Simulation summary

At the r2SCAN+rVV10 level, Al4SnSe7 (space group Pc) shows a bulk modulus K of 33 GPa. According to r2SCAN+rVV10, monoclinic C12H8N4Nd2O14 (space group C2/c, #15) has a bulk modulus K of 28 GPa. At the r2SCAN+rVV10 level, triclinic ZnSnF4 (space group P-1, #2) shows a bulk modulus K of 47 GPa. At the r2SCAN meta-GGA level, orthorhombic NbRuB (space group Cmcm, #63) shows a bulk modulus K of 257 GPa.